Simulation summary

- Ni3AuGa2 [P4/mmm, No. 123]: r2SCAN σ_abs/V for a small spherical nanoparticle in water at λ = 400–700 nm 26 μm²/μm³, σ_abs/V for a small spherical nanoparticle in water at λ = 700–1350 nm 5.1 μm²/μm³
- Eu2SnBr6 [R-3m, No. 166]: r2SCAN+rVV10 Eu spin moment magnitude (with SOC) 6.85 μB, total spin magnetic moment with spin-orbit coupling 13.93 μB per formula unit
- BaCa2Sb2 [P-3m1, No. 164]: r2SCAN+rVV10 computed E_g 1.47 eV
- Sr5Se4S [I4/mmm, No. 139], p-type carriers: r2SCAN with spin–orbit coupling thermoelectric power (TEP) at 300 K with doping of 1e+18 per cubic centimetre 494 uV/K, thermoelectric power (TEP) at 300 K with doping of 1e+19 per cubic centimetre 300 uV/K, thermoelectric power (TEP) at 300 K with doping of 1e+20 per cubic centimetre 128 uV/K, thermoelectric power (TEP) at 300 K with doping of 1e+21 per cubic centimetre 38 uV/K
- AgMnSe2 [P-3m1]: HSE06 computed energy gap for one spin direction 2.34 eV
- Ti6PtGa5 [Immm, No. 71]: r2SCAN electron occupation of the 3d subshell per titanium atom 2.9, centroid of the occupied Ti 3d PDOS (E_F = 0) -1.64 eV, electron occupation of the 5d subshell per platinum atom 8.8, centroid of the occupied Pt 5d PDOS (E_F = 0) -4.01 eV, electron occupation of the 4s subshell per gallium atom 1.1, centroid of the occupied Ga 4s PDOS (E_F = 0) -6.99 eV
- Sr2PtSnO6 [P21/c, No. 14]: r2SCAN effective LO phonon energy ħω_LO 55 meV
- Rh3Ni [I4/mmm, No. 139]: HSE06 (remark: doubtful: it includes the strain energy of another functional's geometry) formation enthalpy -0.06 eV per atom
- Mg2V2O7 [P-1, No. 2], substitutional fluorine impurity at the oxygen site, site 2i at 0.13 0.46 0.79: HSE06 emission linewidth at 300 K for hole capture by the 0 charge state 0.80 eV
- Sc6SbTe2 [Pnma, No. 62]: r2SCAN electron occupation of the 5s subshell per tellurium atom 1.7, centroid of the occupied Te 5s PDOS (E_F = 0) -12.68 eV, electron occupation of the 5p subshell per tellurium atom 4.6, centroid of the occupied Te 5p PDOS (E_F = 0) -4.40 eV
- ZnSiAsP [I212121, No. 24], substitutional niobium impurity at the silicon site: HSE06 (1+/0) level relative to the valence band maximum 0.50 eV, (1+/0) level's depth below the conduction band minimum 1.32 eV, (0/1−) level relative to the valence band maximum 1.35 eV, (0/1−) level's depth below the conduction band minimum 0.46 eV
- La3CdAl3Ge2 [P-62m]: PBEsol lowest zone-center optical phonon frequency (negative if imaginary) 61.34 cm⁻¹
- Ta2Fe3Sn [P63/mmc, No. 194]: r2SCAN plasma frequency 1.73 eV, root-mean-square Fermi velocity 1.60 ×10⁵ m/s, product of electrical resistivity ρ and carrier mean free path λ 29.0 ×10⁻¹⁶ Ω m², minimum plasma energy ħω_p 1.65 eV, maximum Drude plasma frequency 1.87 eV, resistivity scaling figure of merit ρλ for the best axis 24.3 ×10⁻¹⁶ Ω m²
- Ba2MgAu4Al3 [P-4m2, No. 115]: r2SCAN Ba 5d PDOS at E_F (states/eV/Ba atom) 1.00, Au 5d PDOS at E_F (states/eV/Au atom) 0.11, Al 3p PDOS at E_F (states/eV/Al atom) 1.07
- Y3NbCo8 [R3m, No. 160]: r2SCAN Y 4d PDOS at E_F (states/eV/Y atom) 0.33, Nb 4d PDOS at E_F (states/eV/Nb atom) 1.01, Co 3d PDOS at E_F (states/eV/Co atom) 0.85
- MgAl2SiN4 [I-42m, No. 121]: r2SCAN (remark: signs depend on the cell's orientation) piezoelectric coefficient e14 -0.51 C/m2, piezoelectric coefficient e36 -0.83 C/m2
- Na2AlH5 [P4/mmm, No. 123]: r2SCAN+SOC hole effective mass (harmonic mean over directions) 0.947 m_e
- CdBeTe2 [I-42d], (102) surface: the study of adsorption in HSE06 (starting from r2SCAN's structures) HSE06 adsorption energy of H 1.43 eV
- La5HgTe4 [I4/m, No. 87]: r2SCAN+rVV10 plasma frequency 2.11 eV, root-mean-square Fermi velocity 3.44 ×10⁵ m/s, product of electrical resistivity ρ and carrier mean free path λ 40.9 ×10⁻¹⁶ Ω m², minimum plasma energy ħω_p 2.08 eV, maximum Drude plasma frequency 2.13 eV, resistivity scaling figure of merit ρλ for the best axis 39.9 ×10⁻¹⁶ Ω m²
- Hf4NiCuP2 [Pm]: r2SCAN NN Ni–P separation 2.28 angstrom, NN Cu–P separation 2.31 angstrom, NN Hf–Ni separation 2.66 angstrom, NN Hf–P separation 2.66 angstrom
- ZrTiCo6Al4 [I4/mmm, No. 139]: optB88-vdW DOS within ~0.4 eV of E_F 0.692 states/eV per atom, spin polarisation near the Fermi level 16.84 %, maximum site-projected spin moment 0.418 μB
- ZnV3O(PO4)3 [P21/m]: HSE06 computed minimum direct energy gap 2.57 eV
- HfZrTiSe6 [P312, No. 149]: OFR2 (remark: doubtful: it includes the strain energy of another functional's geometry) formation enthalpy -1.37 eV per atom
- Y6ON5 [C2/m, No. 12]: r2SCAN O-site V_zz 0.05 ×10²¹ V/m², EFG asymmetry parameter η at the O site 0.95, magnitude of C_Q(O) 0.028 MHz, max. NQR freq. (O) 0.008 MHz
- MgAu6Ge [P4/mmm, No. 123]: HSE06 computed E_g 0.00 eV
- VW [R-3m, No. 166]: r2SCAN theoretical density 13.00 g/cm³, average nearest-neighbour interatomic distance 2.640 angstrom, cell length a 2.920 angstrom, c lattice constant 12.19 angstrom, shortest W–X distance (X any atom) 2.640 angstrom
- TaVNiB2 [Imm2, No. 44]: r2SCAN theoretical density 10.20 g/cm³, energy above the lowest-energy combination of other phases 84 meV atom⁻¹, cohesive energy (E_coh) 6.62 eV per atom, total density of states (TDOS) at E_F 0.49 per eV per atom
- InGaP2 [P3m1, No. 156]: PET-OMAD-S (machine-learned potential) average lattice thermal conductivity at 300 K 37.41 W/m-K, in-plane (⊥ c) lattice thermal conductivity at 300 K 39.76 W/m-K, lattice thermal conductivity in the c direction at 300 K 32.71 W/m-K, Tr(κ_L)/3 at 300 K with zero isotopic mass variance 38.39 W/m-K
- Zr3Fe2Cu2P4 [P-3m1, No. 164]: r2SCAN electron occupation of the 3p subshell per phosphorus atom 3.9, centroid of the occupied P 3p PDOS (E_F = 0) -5.01 eV
- Na2SrUF8 [I-4m2, No. 119]: r2SCAN+U magnetic moment per atom 0.17 μB/atom
- trigonal Ho2O2Se(01-11) on monoclinic Ga4GeO8(001): r2SCAN+rVV10 work of interfacial separation 1.17 J/m^2, shortest interatomic distance across the interface 1.86 angstrom, interface dipole -0.552 eV
- bixbyite In2O3 [Ia-3]: r2SCAN total (electronic + ionic) dielectric constant 10.6